Calculated properties

tetragonal AuYSb$_{2}$ in P4/nmm, #129 by r²SCAN -> interband ε2 (3 eV) 16, interband ε2 (5 eV) 6.7
Ba3Sr5 in Cmmm by r²SCAN -> cohesive energy 1.87 eV/atom, density 2.91 g/cm³
rhombohedral Bi$_{6}$SnIn$_{8}$ in R$\bar{3}$, #148, Mössbauer hyperfine parameters of 119Sn by r2SCAN+rVV10 -> isomer shift against CaSnO3 or SnO2 (Sn) 2.82 mm/s, quadrupole splitting (Sn) -0.33 mm/s, field gradient Vzz (Sn) 3.94 ×10²¹ V/m², field gradient's asymmetry (Sn) 0.00
triclinic SnPO$_{5}$H in P$\bar{1}$, #2 by HSE06 -> theoretical least direct gap 5.27 eV, theoretical band gap with spin-orbit coupling 5.28 eV, theoretical least direct gap with spin-orbit coupling 5.28 eV
tetragonal C$_{2}$HK$_{5}$N$_{4}$ in P4/ncc, #130 by r2SCAN+rVV10 -> electrons per atom (filled shells, K 3p) 6.0, band centre from the valence band top (filled shells, K 3p) -13.02 eV, electrons per atom (filled shells, C 2p) 2.0, band centre from the valence band top (filled shells, C 2p) -4.34 eV, electrons per atom (filled shells, N 2p) 4.1, band centre from the valence band top (filled shells, N 2p) -2.40 eV
monoclinic Ga$_{2}$AgS$_{3}$I in Cm, #8 by HSE06 -> theoretical band gap 2.17 eV
Pd$_{3}$S(001)/hexagonal BN(0001) interface by r2SCAN+rVV10 (remark: this method failed a lab check: work of separation) -> work of separation 0.74 J/m²
WF5 in C2/c by r2SCAN+U+rVV10 -> sizes of spin moments (with spin-orbit coupling, W) 0.41 μB, net spin moment (with spin-orbit coupling) 0.97 μB per formula unit
triclinic C$_{20}$H$_{22}$CuN$_{4}$O$_{8}$ in P$\bar{1}$, #2 by r2SCAN+rVV10 -> energy of formation -0.38 eV per atom
orthorhombic AlBiAg$_{2}$S$_{4}$ in Pmn2$_{1}$, #31 by r²SCAN -> spontaneous polarisation 52.8 μC/cm², switching barrier upper bound 87.8 meV/atom, polar well depth upper bound 87.8 meV/atom, ideal switching field upper bound 23.4 MV/cm, non-polar reference's energy above the crystal 87.8 meV/atom
cubic PdCoNi$_{4}$Se$_{8}$ in F$\bar{4}$3m, #216 by r²SCAN -> site moments (Ni) -0.55 μB, site moments (Co) 1.94 μB, site moments (Pd) 0.17 μB
cubic NpPaCs$_{2}$Se$_{6}$ in Fm$\bar{3}$m, #225 by r2SCAN+rVV10 -> mean Bader charge (Cs) 0.81 e, mean Bader charge (Pa) 2.15 e, mean Bader charge (Np) 1.89 e, mean Bader charge (Se) -0.94 e